{"compound": "tetragonal ordered Mg0.5Zn0.5Pd3", "space_group": "#123", "method": "r²SCAN", "magnitude of C_Q(Zn) [MHz]": 0.491, "maximum zinc nuclear quadrupole resonance (NQR) frequency [MHz]": 0.147}
{"compound": "monoclinic B1 H2 K1 Mn1 O9 P2", "space_group": "#14", "method": "r²SCAN+U", "magnitude of C_Q(Mn) [MHz]": 11.2, "maximum manganese nuclear quadrupole resonance (NQR) frequency [MHz]": 3.08, "electric field gradient (EFG) V_zz at boron nuclei [×10²¹ V/m²]": 0.30, "η_Q(B)": 0.97, "magnitude of C_Q(B) [MHz]": 0.292, "maximum boron nuclear quadrupole resonance (NQR) frequency [MHz]": 0.167}
{"compound": "MgPd7Sb2", "space_group": "I4/mmm", "method": "r²SCAN", "magnitude of C_Q(Sb) [MHz]": 104, "maximum antimony nuclear quadrupole resonance (NQR) frequency [MHz]": 31.3}
{"compound": "LaCoSb2", "space_group": "I4/mmm", "method": "r²SCAN", "magnitude of C_Q(Co) [MHz]": 23.0, "maximum cobalt nuclear quadrupole resonance (NQR) frequency [MHz]": 4.58}
{"compound": "orthorhombic Li1 Pa1 Rb1 S3", "space_group": "#63", "method": "r²SCAN+rVV10", "magnitude of C_Q(Li) [MHz]": 0.051, "maximum lithium nuclear quadrupole resonance (NQR) frequency [MHz]": 0.029}
{"compound": "Sr2NiF6", "space_group": "P42/mnm", "method": "r²SCAN+U", "magnitude of C_Q(Ni) [MHz]": 3.29, "maximum nickel nuclear quadrupole resonance (NQR) frequency [MHz]": 1.66}
{"compound": "monoclinic Cu3 Sc1 Zr1", "space_group": "#12", "method": "r²SCAN", "magnitude of C_Q(Zr) [MHz]": 22.8, "maximum zirconium nuclear quadrupole resonance (NQR) frequency [MHz]": 6.46}
{"compound": "La2Pd2Ga", "space_group": "Immm", "method": "r²SCAN", "magnitude of C_Q(Pd) [MHz]": 274, "maximum palladium nuclear quadrupole resonance (NQR) frequency [MHz]": 81.7, "electric field gradient (EFG) V_zz at gallium nuclei [×10²¹ V/m²]": -1.49, "η_Q(Ga)": 0.69, "magnitude of C_Q(Ga) [MHz]": 6.18, "maximum gallium nuclear quadrupole resonance (NQR) frequency [MHz]": 3.33}
{"compound": "orthorhombic Cu1 In1 Mg2", "space_group": "#38", "method": "r²SCAN", "magnitude of C_Q(In) [MHz]": 256, "maximum indium nuclear quadrupole resonance (NQR) frequency [MHz]": 42.4}
{"compound": "tetragonal Ba1 N1 Sn1 Sr2", "space_group": "#123", "method": "r²SCAN+rVV10", "magnitude of C_Q(N) [MHz]": 1.36, "maximum nitrogen nuclear quadrupole resonance (NQR) frequency [MHz]": 1.02}
{"compound": "monoclinic Nb1 Ni2 Pt2", "space_group": "#15", "method": "r²SCAN", "magnitude of C_Q(Ni) [MHz]": 9.89, "maximum nickel nuclear quadrupole resonance (NQR) frequency [MHz]": 5.00}
{"compound": "norsethite barium magnesium carbonate", "space_group": "#167", "method": "r²SCAN", "magnitude of C_Q(Mg) [MHz]": 0.784, "maximum magnesium nuclear quadrupole resonance (NQR) frequency [MHz]": 0.235, "electric field gradient (EFG) V_zz at carbon nuclei [×10²¹ V/m²]": 3.10, "η_Q(C)": 0.00, "electric field gradient (EFG) V_zz at oxygen nuclei [×10²¹ V/m²]": 12.2, "η_Q(O)": 1}